Crystal  Symmetry  Functional  Largest local spin moment inside an integration sphere [μ_B]  Stabilization energy of the best altermagnetic state over the best competing magnetic state [meV per magnetic atom]
FrOsCl6  C2/c, No. 15  r2SCAN+rVV10  1.62  -9.7